DFT results

GGA-PBEsol predicts that orthorhombic Na2PdS2 (Immm) has a volume of the unit cell (10 atoms) of 195.0 Å³ and a volume per atom of 19.50 Å³. optPBE-vdW predicts that tetragonal Ti3Cu2 (I4/mmm) has a cell volume V of 150.8 Å³ and a number of atoms in the cell of 10. r²SCAN gives tetragonal Pt8Ag (I4/mmm) a unit-cell volume (Z = 2) of 277.9 Å³ and a volume per atom of 15.44 Å³. PET-OMat-S (machine-learned potential) predicts that monoclinic LaY5PSb5 (Cm) has a unit cell volume of 705.7 Å³, a number of formula units Z of 2 and a volume per atom of 29.41 Å³. r²SCAN gives Sr2NiO3Br (P4/nmm) a volume of the conventional unit cell (Z = 2) of 233.0 Å³. PET-OMAD-S (machine-learned potential) gives orthorhombic Ba3Mg6Cu2AgIn3 (Fmm2) (remark: doubtful: it relaxed to a cell whose proportions differ from the given one's by over 8%) a unit cell volume (Z = 4) of 1593 Å³. GGA-PBEsol gives cubic AgTe3 (Im-3m) a cell volume V (Z = 2) of 222.5 Å³. r²SCAN+rVV10 gives orthorhombic Zr4PtCu (Cmmm) a volume of the conventional unit cell of 234.4 Å³ and a number of atoms in the cell of 12. r²SCAN+D3(BJ) gives monoclinic Sn2PtSe2S4 (Cm) a conventional cell volume of 409.4 Å³, a number of atoms in the cell of 18 and a volume per atom of 22.75 Å³. rVV10 predicts that rhombohedral BiSb (R3m) has a unit cell volume (hexagonal axes, 6 atoms) of 213.0 Å³. GGA-PBEsol predicts that hexagonal Au2Al (P6_3/mmc) has a unit-cell volume of 102.5 Å³, a number of formula units Z of 2 and a volume per atom of 17.09 Å³. r²SCAN+rVV10 gives monoclinic Ge3S5 (C2/c) a unit cell volume of 889.9 Å³ and a number of formula units Z of 4. SevenNet-l3i5 (machine-learned potential) predicts that trigonal Hf3Fe6Sn2C (P-3m1) has a cell volume (12 atoms) of 180.2 Å³ and a volume per atom of 15.01 Å³. SevenNet-l3i5 (machine-learned potential) gives rhombohedral Ta2CrFe3 (R-3m) a cell volume (hexagonal axes) of 236.3 Å³ and a number of atoms in the cell of 18. PET-OMat-S (machine-learned potential) gives orthorhombic WPdCo (Cmcm) a volume of the conventional unit cell (Z = 4) of 164.2 Å³ and a volume per atom of 13.68 Å³. BEEF-vdW predicts that MgCd5S6 (C222) has a unit cell volume (24 atoms) of 623.9 Å³. optB88-vdW predicts that orthorhombic Ag2ClF2 (Fddd) has a cell volume V of 696.2 Å³ and a number of formula units Z of 8. r²SCAN gives orthorhombic Rh2NiCuAl4 (Amm2) a unit cell volume (Z = 2) of 205.5 Å³ and a volume per atom of 12.84 Å³. GGA-PBEsol gives hcp Zn (P63/mmc) a unit cell volume of 28.39 Å³ and a number of atoms in the cell of 2. BLYP gives orthorhombic CeTe3 (Cmcm) (remark: it relaxed far from the starting structure) a unit cell volume (Z = 4) of 772.3 Å³. PET-OMAD-S (machine-learned potential) gives rhombohedral TaHfC2 (R-3m) a conventional cell volume (hexagonal axes) of 138.0 Å³ and a number of formula units Z of 3. HSE predicts that rhombohedral ZnSc2SnO6 (R3) has a unit-cell volume (hexagonal axes, 30 atoms) of 349.6 Å³. PET-OMat-S (machine-learned potential) predicts that Pb4Zn2Se5Te (P-3m1) has a volume of the conventional unit cell of 325.1 Å³, a number of atoms in the cell of 12 and a volume per atom of 27.09 Å³. EAM (force field) predicts that tetragonal Ni3Fe (I4/mmm) has a unit cell volume of 83.97 Å³ and a number of atoms in the cell of 8.